compound; symmetry; theory; result
Ga2GdIr2; I4/mmm; r²SCAN; conventional cell volume (10 atoms) 178.9 Å³
Co2GeZn2; P-3m1; GGA-PBEsol; "unit cell volume 65.71 Å³; number of atoms in the cell 5"
As3SY4; Cmmm; HSE; "volume of the conventional unit cell 378.4 Å³; number of formula units Z 2"
La2NiSb; Pnma; r2SCAN+rVV10; conventional cell volume (16 atoms) 441.1 Å³
Y3AlN; Cmcm; r²SCAN; unit cell volume (20 atoms) 441.7 Å³
FeMnO5Sr2; Fmmm; PBE+U; "cell volume V 1010 Å³; number of atoms in the cell 72"
ζ′-Ag2Ga; -; PET-OMat-S (machine-learned potential); "cell volume V 156.1 Å³; number of formula units Z 3; volume per atom 17.34 Å³"
Co2SiSn2; P-3m1; HISS; "unit cell volume 79.80 Å³; number of atoms in the cell 5"
La2Cu2O5; Pbam; r2SCAN+U; "unit cell volume 224.8 Å³; number of formula units Z 2"
Li4SSe3; P3m1; PET-OMat-S (machine-learned potential); "cell volume 149.5 Å³; number of formula units Z 1"
Tl4InBr3I2; C2/m; DFT-LDA; "unit cell volume 713.2 Å³; number of formula units Z 2; volume per atom 35.66 Å³"
Cd5HgSe6; P3m1; GGA-PBEsol; "volume of the unit cell (12 atoms) 339.1 Å³; volume per atom 28.26 Å³"
Ga2Li2S6Si; Fdd2; r2SCAN+rVV10; "conventional cell volume 1841 Å³; number of atoms in the cell 88"
Al2InN4Y; C2/m; GGA-PBEsol; "cell volume V (Z = 2) 173.4 Å³; volume per atom 10.84 Å³"
C13H14N2O3; P21; r2SCAN+rVV10; "volume of the conventional unit cell (64 atoms) 599.0 Å³; volume per atom 9.360 Å³"
TiCo2In; Fm-3m; GGA-PBEsol; volume of the conventional unit cell (16 atoms) 214.9 Å³
SrAgO2; C2/m; TM; "unit cell volume 246.1 Å³; number of atoms in the cell 16"
FeMn3P4; Pm; GGA-PBE; "unit cell volume 94.34 Å³; number of atoms in the cell 8"
GdN2Y; P4/mmm; MACE-MPA-0 (machine-learned potential); unit cell volume (4 atoms) 60.80 Å³
β′-AgZn; Pm-3m; r²SCAN; "unit-cell volume 30.98 Å³; number of formula units Z 1; volume per atom 15.49 Å³"
NaNbO3; Cmc21; r2SCANh; "unit cell volume (Z = 4) 235.2 Å³; volume per atom 11.76 Å³"
CdCu2GeS3Te; Cm; r²SCAN; "unit-cell volume 348.0 Å³; number of formula units Z 2; volume per atom 21.75 Å³"
ordered Hg0.5Cd0.5Sb0.5P1.5; P41; r²SCAN; "cell volume (24 atoms) 625.9 Å³; volume per atom 26.08 Å³"
half-Heusler BiPdY; -; SevenNet-0 (machine-learned potential); unit cell volume (Z = 4) 306.1 Å³
InSe3; P1; r2SCAN+D3(BJ); "volume of the conventional unit cell 232.3 Å³; number of atoms in the cell 8"
CsMoNbO6; Ima2; r²SCAN; "conventional cell volume 574.9 Å³; number of atoms in the cell 36"
CoInGaO4; R3m; r2SCAN+U; "conventional cell volume (hexagonal axes, Z = 3) 245.5 Å³; volume per atom 11.69 Å³"
Co2O8TeW; P2; SevenNet-l3i5 (machine-learned potential); "unit cell volume 137.5 Å³; number of atoms in the cell 12"
BaMnOS; P21/m; PET-OMat-S (machine-learned potential); "unit cell volume 172.0 Å³; number of atoms in the cell 8"
In2GaAlSb4; P3m1; PET-MAD-S 1.6 (machine-learned potential); "unit cell volume 256.5 Å³; number of formula units Z 1; volume per atom 32.06 Å³"
AsBa4ITe2; I4/mmm; GGA-PBEsol; unit cell volume (16 atoms) 658.1 Å³
Cu2S2SnTe2Zn; Fmm2; r²SCAN; "unit-cell volume 768.3 Å³; number of formula units Z 4"